Calculated properties

1. Ti2Nb2C3 in R-3m: PET-OMat-S (machine-learned potential) formation energy from the elements -0.6 eV/atom